Computed values

We ran r2SCAN+rVV10 on rhombohedral Sb (0001) covered by orthorhombic TaNi3 (100), coincidence cell 2 and found that its work of separation (WoS) is 1.82 J/m2, its closest atomic contact across the interface is 2.53 angstrom and its ΔΦ (TaNi3 relative to Sb) is 0.794 eV.